shandite-type Ni3Sn2S2 in R-3m / r2SCAN / conventional cell volume (hexagonal axes): 342.3 Å³ / number of formula units Z: 3 / volume per atom: 16.30 Å³